Calculated properties

In4Bi3 (I-43d) by r2SCAN+rVV10 → ρλ figure of merit 17.8 10⁻¹⁶ Ω m², (ρλ)_min (best transport axis) 17.8 10⁻¹⁶ Ω m², highest ρλ among the transport axes 17.8 10⁻¹⁶ Ω m², spin polarization of the current (negative for minority spin) 0.00 %
NbTeS4 (P21/c) by r2SCAN → ρλ figure of merit 37.7 10⁻¹⁶ Ω m², (ρλ)_min (best transport axis) 19.6 10⁻¹⁶ Ω m², spin polarization of the current (negative for minority spin) 0.00 %